Calculated properties

According to PBEsol, Ir2Rh in #71 has a cell volume (6 atoms) of 83.09 Å³.
At the r2SCAN level, Pt5Au in #123 shows a cell volume V (Z = 1) of 93.89 Å³.
According to PET-OMAD-S (machine-learned potential), MgZr2N3Cl in P4/mmm has a unit cell volume (7 atoms) of 94.54 Å³.
At the rVV10 level, SrPtBr6 in #166 shows a unit cell volume (hexagonal axes) of 788.1 Å³ and a number of formula units Z of 3.